Y2RhCu (P4/mmm, No. 123) by r2SCAN -> energy above hull 40 meV/atom, cohesive energy 4.94 eV/atom, states at Fermi level 0.59 per eV per atom, unenhanced Sommerfeld coefficient 5.56 mJ/(mol K²), density 7.03 g/cm³
NiIr7 (Fm-3m, No. 225) by r2SCAN -> vibrational entropy (50 K) 22.4 J/(mol K), vibrational entropy (100 K) 91.2 J/(mol K), vibrational entropy (200 K) 204.8 J/(mol K), vibrational entropy (298 K) 279.2 J/(mol K), vibrational entropy (600 K) 415.2 J/(mol K), vibrational entropy (1000 K) 516.0 J/(mol K)
CeTb2N3 (P-3m1) by r2SCAN -> energy above hull 6 meV/atom, states at Fermi level 0.32 per eV per atom, unenhanced Sommerfeld coefficient 4.56 mJ/(mol K²), density 9.00 g/cm³, net moment without the 4f moments of Tb 0.00 μB per formula unit
D019 Fe3Ge by PBEsol+DMFT -> electronic heat capacity coefficient γ 113.60 mJ/(mol K²)
NbSnS3Se (Ima2, No. 46) by PBEsol+DMFT -> electronic heat capacity coefficient γ 8.298 mJ/(mol K²)
Ca3MgO (Pm-3m) by r2SCAN -> energy above hull 84 meV/atom, cohesive energy 3.40 eV/atom, states at Fermi level 0.52 per eV per atom, unenhanced Sommerfeld coefficient 6.15 mJ/(mol K²), density 2.19 g/cm³
VTa2 (I4/mmm, No. 139) by PBEsol+DMFT -> electronic heat capacity coefficient γ 12.606 mJ/(mol K²)
LaRh2Sb (R-3m, No. 166) by r2SCAN -> energy above hull 51 meV/atom, cohesive energy 5.16 eV/atom, states at Fermi level 0.70 per eV per atom, unenhanced Sommerfeld coefficient 6.56 mJ/(mol K²), density 8.93 g/cm³, formation energy with spin-orbit coupling -0.814 eV/atom
ScCu3Ge2 (C2/m, No. 12) by r2SCAN -> energy above hull 55 meV/atom, cohesive energy 4.23 eV/atom, states at Fermi level 0.28 per eV per atom, unenhanced Sommerfeld coefficient 3.96 mJ/(mol K²), density 7.18 g/cm³
half-Heusler HoPdBi by r2SCAN -> vibrational entropy (50 K) 19.8 J/(mol K), vibrational entropy (100 K) 54.9 J/(mol K), vibrational entropy (200 K) 101.4 J/(mol K), vibrational entropy (298 K) 130.2 J/(mol K), vibrational entropy (600 K) 181.8 J/(mol K), vibrational entropy (1000 K) 219.9 J/(mol K)
SrAl2Ge2 (I4/mmm, No. 139) by r2SCAN -> energy above hull 78 meV/atom, cohesive energy 3.76 eV/atom, states at Fermi level 0.12 per eV per atom, unenhanced Sommerfeld coefficient 1.40 mJ/(mol K²), density 4.26 g/cm³
Sc12Ni6Cu (Im-3, No. 204) by r2SCAN -> energy above hull 58 meV/atom, cohesive energy 4.50 eV/atom, states at Fermi level 1.01 per eV per atom, unenhanced Sommerfeld coefficient 45.2 mJ/(mol K²), density 4.46 g/cm³
BiAlTeO6 (P-31c, No. 163) by r2SCAN -> vibrational entropy (50 K) 13.5 J/(mol K), vibrational entropy (100 K) 42.3 J/(mol K), vibrational entropy (200 K) 105.3 J/(mol K), vibrational entropy (298 K) 162.9 J/(mol K), vibrational entropy (600 K) 293.4 J/(mol K), vibrational entropy (1000 K) 402.3 J/(mol K)
La3O2N (Pnma) by r2SCAN -> energy above hull 13 meV/atom, cohesive energy 6.31 eV/atom, states at Fermi level 0.34 per eV per atom, unenhanced Sommerfeld coefficient 4.74 mJ/(mol K²), density 7.30 g/cm³
GeSiSe3 (P-31m) by r2SCAN+rVV10 -> energy above hull 86 meV/atom, cohesive energy 3.71 eV/atom, states at Fermi level 0.45 per eV per atom, unenhanced Sommerfeld coefficient 5.30 mJ/(mol K²), density 4.80 g/cm³
SrCuAl2Si (I4mm, No. 107) by r2SCAN -> energy above hull 0.0 meV/atom, cohesive energy 3.91 eV/atom, states at Fermi level 0.24 per eV per atom, unenhanced Sommerfeld coefficient 2.80 mJ/(mol K²), density 4.07 g/cm³